Simulation summary

Formula  Space group  Theory  Remark  Alloy formation enthalpy from the I4mm parent compounds K2NaTiOF5 and Rb2NaTiOF5 [meV/atom]
RbKNaTiOF5  Imm2  r2SCAN  doubtful: the cell and its end members may not have kept one structure  1.851